Simulation summary

When a v_B center in Ba7ZrB6O18 (R-3, rhombohedral) (Δμ at the growth limit of lowest defect ΔHf) is calculated with r²SCAN with HSE06 band edges, the defect formation energy at mid-gap is 2.02 eV.
We ran r2SCAN meta-GGA on a (0 0 1) slab of kravtsovite (Ag2PdS) (outermost layer half a layer of Pd, subsurface Ag2S) and found that its outward shift δz of outer Pd atoms with respect to mid-slab is -0.35 angstrom.
When RhFr2F5 (P4/mmm, tetragonal) (-3% equibiaxial strain in (001), other strain components zero) is calculated with r2SCAN meta-GGA (remark: without LO-TO splitting), the maximum zone-center phonon frequency (no LO-TO splitting) is 516 cm^-1.
When Ag7AuF12 (Immm) is calculated with r2SCAN meta-GGA, the Ag 4d projected DOS at the Fermi level (states/eV per Ag atom) is 0.36, the Au 5d projected DOS at the Fermi level (states/eV per Au atom) is 0.081 and the F 2p projected DOS at the Fermi level (states/eV per F atom) is 0.11.
When orthorhombic MoO3 (100) deposited on NaCl-type NaH (100) is calculated with r²SCAN+rVV10, the interfacial work of separation is 0.477 J m⁻², the shortest nearest-neighbor distance across the interface is 2.38 angstrom and the interfacial dipole is 2.42 eV.
When NbTaY2O8 (I-4, tetragonal) ((1+1) SL) is calculated with mBEEF, the conduction-band effective mass is 3.19 m_0.
When Ni6GeSi (Fm-3m, cubic) is calculated with r2SCAN meta-GGA, the crystallographic density Dx is 8.78 g/cm3, the energy above the convex hull of competing phases is 6 meV/atom, the cohesive energy per atom is 4.89 eV atom⁻¹ and the N(EF) is 0.52 per eV per atom.
When NiBF6 (P-1, triclinic) is calculated with r²SCAN+U, the formation energy is -2.40 eV atom⁻¹.
We ran r2SCAN meta-GGA on Ag3CaSr (Cmcm, orthorhombic) and found that its shear modulus μ is 16.0 GPa, its Young's modulus of elasticity is 42.3 GPa, its Poisson's ratio ν is 0.32, its crystallographic density Dx is 5.60 g/cm3, its bulk modulus is 37.9 GPa and its universal anisotropy is 0.52.
We ran DFT (PBEsol) on CdPb4STe4 (R-3m, rhombohedral) and found that its Debye temperature derived from elastic moduli is 171.8 K.
When P42/mnm TiO2(100) on Pnma BaI2(001), fit 2 is calculated with r²SCAN+rVV10 with HSE06 band edges, the valence-band edge of TiO2 above that of BaI2 is -2.16 eV and the conduction-band edge of TiO2 above that of BaI2 is -2.68 eV.
When PtTa4C2 (Cmcm, orthorhombic) is calculated with r2SCAN meta-GGA, the Fermi-level density of states is 0.36 per eV per atom.